{"formula": "Li2TiCl6", "sg": "R-3", "case": "in the Li2HfCl6 lattice", "xc": "r²SCAN+D3(BJ)", "theoretical band gap [eV]": 2.45}
{"formula": "ordered Hf0.25Zr0.75Se0.25Te1.75", "sg": "Pm", "case": "Bi-for-Te substitution (site 5 of 7), substituted fraction x = 1/14", "xc": "optB88-vdW", "density of states within about 0.4 eV of the Fermi level [states/eV per atom]": 0.333}
{"formula": "AuCu2Sn", "sg": "I-4m2", "xc": "HISS+SOC", "remark": "doubtful", "mean Fermi velocity [10⁵ m/s]": 11.19}
{"formula": "Tl2B12H12", "sg": "Fm-3", "xc": "r²SCAN", "field gradient's asymmetry (H)": 0.04, "quadrupole coupling size (H) [MHz]": 0.135, "highest NQR line (H) [MHz]": 0.102}
{"formula": "InGa3AsSb3", "sg": "P3m1", "case": "on the lattice of InGa3PSb3", "xc": "GGA-PBEsol", "lowest optical phonon at the zone centre (negative if imaginary) [cm⁻¹]": 27.30}
{"formula": "TiNb4Mo", "sg": "P-3m1", "xc": "r²SCAN", "states at the Fermi level [per eV per atom]": 1.30}
{"formula": "Cs3PaTe8", "sg": "I-42m", "xc": "r²SCAN+rVV10", "band centre from the valence band top (filled shells, Te 5s) [eV]": -10.72, "electrons per atom (filled shells, Te 5p)": 4.3, "band centre from the valence band top (filled shells, Te 5p) [eV]": -2.19}
{"formula": "Rb2KMn2F7", "sg": "I4/mmm", "xc": "r²SCAN+U", "shear modulus [GPa]": 22.9, "Young's modulus [GPa]": 59.8, "Poisson ratio": 0.31, "density [g/cm³]": 3.81, "hydrostatic bulk modulus [GPa]": 51.6, "universal anisotropy index": 0.57}
{"formula": "BaZn2(AsO4)2", "sg": "P21/c", "case": "As vacancy defect, crystallographic site 4e, x/a = 0.06, y/b = 0.09, z/c = 0.74", "xc": "r²SCAN with HSE06 band edges", "transition level above valence band (+3/+2) [eV]": 0.04, "transition level below conduction band (+3/+2) [eV]": 5.15, "transition level above valence band (+2/+1) [eV]": 1.76, "transition level below conduction band (+2/+1) [eV]": 3.44, "transition level above valence band (+1/0) [eV]": 2.43, "transition level below conduction band (+1/0) [eV]": 2.76}
{"formula": "Sc2CuAuGa2", "sg": "Pmc21", "xc": "AM05", "density of states within about 0.4 eV of the Fermi level [states/eV per atom]": 0.575}
{"formula": "TiSi2-type TiGe2", "xc": "r²SCAN", "electron-phonon coupling constant λ": 0.300, "electrons' mean free path at 300 K [nm]": 11.26}
{"formula": "Sc4SiPTe2", "sg": "P2/m", "xc": "r²SCAN", "states at the Fermi level [per eV per atom]": 0.33}
{"formula": "Na6IrO6", "sg": "R-3", "xc": "r²SCAN", "net moment [μB/atom]": 0.00}
{"formula": "CsAcCdTe3", "sg": "Cmcm", "xc": "r²SCAN+rVV10", "energy above hull [meV/atom]": 0.0, "cohesive energy [eV/atom]": 3.62, "density [g/cm³]": 5.74, "formation energy with spin-orbit coupling [eV/atom]": -1.368}
{"formula": "GaAlBAs3", "sg": "P3m1", "case": "P = 7.5 GPa", "xc": "GGA-PBEsol", "remark": "without LO-TO splitting", "top optical phonon [cm-1]": 663}
{"formula": "famatinite Cu3SbS4", "xc": "r²SCAN", "band centre from the Fermi level (filled shells, S 3p) [eV]": -4.41}
{"formula": "InGa7Sb8", "sg": "F-43m", "xc": "r²SCAN + spin-orbit coupling", "remark": "The undoped crystal's own electrons and holes change the coefficient by 10 μV/K or more up to 10¹⁸ per cm³ at 300 K, up to 10¹⁹ at 600 K and up to 10¹⁹ at 900 K, and the second set's often at heavier doping and lower temperature too. Those values, of which some even have their sign reversed, hang on the gap, and on giving electrons and holes the same relaxation time. r2SCAN usually makes a gap too narrow. HSE06 gives these bands a gap of 0.42 eV", "undoped carriers of each sign (300 K) [per cm³]": 1.4e+17, "undoped carriers of each sign (600 K) [per cm³]": 1.1e+18, "undoped carriers of each sign (900 K) [per cm³]": 4.8e+18}
{"formula": "Li4SrAs2", "sg": "R-3m", "case": "(11-20) facet, 4.4 Å thick layer", "xc": "GGA-PBEsol", "surface energy [J/m2]": 0.69}
{"formula": "BaAg2S2", "sg": "P-3m1", "case": "H interstitial defect", "xc": "the study of a defect (r²SCAN, against HSE06's band edges)", "defect's formation energy in mid-gap, under the growth that favours it [eV]": 1.21}
{"formula": "Ag2Mn2GeS6", "sg": "C2/m", "xc": "r²SCAN", "gap slope with pressure [meV/GPa]": -139, "theoretical gap slope with log volume [eV]": 4.50, "theoretical least direct gap slope with log volume [eV]": 4.65, "log moment slope with log volume": 0.05, "hydrostatic bulk modulus [GPa]": 32.4}
{"formula": "ZnPt3O6", "sg": "Cmmm", "case": "holes", "xc": "HSE06 + spin-orbit coupling", "Seebeck coefficient at 900 K (doping 1e+18 per cm³) [μV/K]": 637, "Seebeck coefficient at 900 K (doping 1e+19 per cm³) [μV/K]": 528, "Seebeck coefficient at 900 K (doping 1e+20 per cm³) [μV/K]": 329, "Seebeck coefficient at 900 K (doping 1e+21 per cm³) [μV/K]": 118}
{"formula": "PrAlO3", "sg": "R-3c", "xc": "r²SCAN0", "static permittivity": 21.8, "measured": "static permittivity = 25 (approximate)"}
{"formula": "NaTm(CO3)2", "sg": "C2/c", "xc": "r²SCAN", "mean electron mass [m_e]": 1.10}
{"formula": "rhombohedral Sb2Te3", "sg": "R-3m", "case": "Lu substituting for Sb, 1 in 14", "xc": "r²SCAN+D3(BJ)", "lattice constant a [Å]": 4.282, "lattice constant c [Å]": 31.05, "mean distance from the doped site to its 6 nearest neighbours [Å]": 3.026, "change in volume per atom [%]": 0.476}